Compound, Space group, Method, Remark, Result
LaScO₂S, P4mm, r2SCAN, -, phonon frequency ω of the mode with the highest Raman intensity 490 cm-1; area percentage of the strongest Raman peak 26; scattering efficiency of the strongest Raman line 220 ×10⁻⁹ per cm per sr; sum of the scattering efficiencies of all Raman lines 850 ×10⁻⁹ per cm per sr; average electronic contribution to the dielectric constant 4.67
Sm₃Co₂Ge₄(20-3) slab, C2/m, r2SCAN, -, work function 3.5 eV
C₂₀H₂₂Cl₂N₂O₆PdS₂, P-1, r²SCAN+rVV10, -, avg. Bader vol. (Cl) 32.4 Å³
Ag₂ZnSiTe₄, I-4, r²SCAN+D4, doubtful: it includes the strain energy of another functional's geometry, formation enthalpy -0.2 eV atom⁻¹